Computed values

HSE06 gives a random alloy of AgInSe0.208S1.792 in I-42d a bandgap calculated with spin–orbit coupling (SOC) of 1.40 eV and a calculated band-gap bowing of 0.05 eV.
HSE06 predicts that CaIr$_{2}$GaP in P4/nmm has a bandgap calculated with spin–orbit coupling (SOC) of 0.00 eV.
HSE06 predicts that a random alloy of ZnIn$_{2}$SeTe$_{3}$ in I$\bar{4}$ has a bandgap calculated with spin–orbit coupling (SOC) of 1.40 eV and a calculated band-gap bowing of 0.85 eV.
r2SCAN gives PaRuIn in C2/m a bandgap calculated with spin–orbit coupling (SOC) of 0.00 eV.
HSE06 gives a random alloy of In$_{1.3}$Lu$_{0.7}$Si$_{2}$O$_{7}$ in C2/m a bandgap calculated with spin–orbit coupling (SOC) of 5.06 eV, a calculated band-gap bowing of 1.25 eV and a bowing parameter with spin-orbit coupling of 1.38 eV.
r²SCAN+rVV10 gives MgBi$_{2}$ in I4/mmm a bandgap calculated with spin–orbit coupling (SOC) of 0.00 eV.
r2SCAN predicts that Ir$_{2}$Cu in P$\bar{3}$m1 has a bandgap calculated with spin–orbit coupling (SOC) of 0.00 eV.
r²SCAN+rVV10 gives CsYInTe3 in P21/m a bandgap calculated with spin–orbit coupling (SOC) of 0.00 eV.
HSE06 predicts that ErBi15Nb16O64 in P1 (remark: 4f levels left out) has a bandgap calculated with spin–orbit coupling (SOC) of 3.75 eV.
r2SCAN predicts that La8PtSn2 in C2/m has a bandgap calculated with spin–orbit coupling (SOC) of 0.00 eV.
r2SCAN gives AgPtCl$_{2}$F$_{4}$ in C2/m a bandgap calculated with spin–orbit coupling (SOC) of 0.00 eV.
r2SCAN gives HfCoNiZn in F-43m a bandgap calculated with spin–orbit coupling (SOC) of 0.00 eV.
HSE06 predicts that Hg2SbP in R3m has a bandgap calculated with spin–orbit coupling (SOC) of 0.00 eV.
HSE06 predicts that Sr$_{2}$MgPd$_{3}$Sb$_{4}$ in P$\bar{4}$m2 has a bandgap calculated with spin–orbit coupling (SOC) of 0.00 eV.
HSE06 predicts that Li$_{4}$FeSbPo$_{2}$O$_{12}$ in P1 has a bandgap calculated with spin–orbit coupling (SOC) of 1.76 eV.
r²SCAN+rVV10 gives Ba8Rh3Au in R-3m a bandgap calculated with spin–orbit coupling (SOC) of 0.00 eV.